DFT results

We ran HSE06 on the (10-1) surface of Sr6Se5S (C2/m) (terminated by Sr6Se5S over Sr6Se5S, from the bulk band edges) and found that its surface ionisation energy is 5.06 eV.

When C12H2AgCl2N4 (P2/c) is calculated with r2SCAN+rVV10, the average Bader volume of Ag is 18.4 Å^3, the average Bader volume of C is 9.0 Å^3, the average Bader volume of N is 18.2 Å^3, the average Bader volume of H is 5.3 Å^3 and the average Bader volume of Cl is 25.8 Å^3.